{"formula": "Ru3Zn", "sg": "P21/m", "xc": "DFT-r2SCAN", "shear modulus [GPa]": 119, "Young's modulus [GPa]": 307}
{"formula": "Cr3Si-type Nb3Sb", "experiment": "density 9.126 g/cm³ (β-W)", "xc": "DFT-r2SCAN", "shear modulus [GPa]": 86.9, "Young's modulus [GPa]": 225, "Poisson ratio": 0.29, "density [g/cm³]": 9.03, "hydrostatic bulk modulus [GPa]": 180, "universal anisotropy index": 0.23}
{"formula": "SrZn3Al", "sg": "I4mm", "xc": "DFT-r2SCAN", "shear modulus [GPa]": 27.5, "Young's modulus [GPa]": 70.9, "Poisson ratio": 0.29, "density [g/cm³]": 5.02, "hydrostatic bulk modulus [GPa]": 55.8, "universal anisotropy index": 0.51}
{"formula": "Ga2 S2 Th3", "sg": "R-3m", "xc": "DFT-r2SCAN", "shear modulus [GPa]": 53, "Young's modulus [GPa]": 137}